r²SCAN predicts that lithium cadmium oxide (Li4CdO3) (R-3m, rhombohedral) has a cell volume V (hexagonal axes, Z = 3) of 223.4 Å³. MACE-MPA-0 (machine-learned potential) gives the Ca-Y-Cd-Ag compound CaYCdAg (F-43m, cubic) a cell volume V of 416.7 Å³ and a number of formula units Z of 4. PET-OMat-S (machine-learned potential) predicts that lanthanum palladium copper germanide (La2PdCuGe2) (P-6m2, hexagonal) has a cell volume V (Z = 1) of 136.5 Å³. PBEsol predicts that SmFe2Pb2 (I4/mmm) has a cell volume V of 216.7 Å³, a number of formula units Z of 2 and a volume per atom of 21.67 Å³. PET-OMat-S (machine-learned potential) predicts that the Ni-Cd-Sn compound NiCdSn8 (C222, orthorhombic) has a cell volume V (20 atoms) of 519.3 Å³. r²SCAN gives the Mn-Pd-Au compound Mn3Pd2Au3 (P-62m, hexagonal) a cell volume V (Z = 1) of 129.0 Å³ and a volume per atom of 16.13 Å³. PBEsol gives Sr4SO3 (Pm-3m, cubic) a cell volume V of 158.7 Å³ and a number of atoms in the cell of 8. PBEsol gives ordered CoGe0.25Si0.75 (P21, monoclinic) a cell volume V (16 atoms) of 186.1 Å³. HSE12 predicts that the Sr-Ca-Ag-Zn compound Sr5CaAg4Zn2 (C2/m, monoclinic) has a cell volume V of 726.3 Å³ and a number of formula units Z of 2. r2SCAN+rVV10 predicts that calcium chromium carbide (CaCr4C4) (I4/m, tetragonal) has a cell volume V (Z = 2) of 192.8 Å³. r²SCAN gives ZrTiNbAu (Cmm2) a cell volume V (8 atoms) of 148.1 Å³. TM gives Ra4AsP3H4 (R3m) a cell volume V (hexagonal axes, Z = 3) of 959.4 Å³.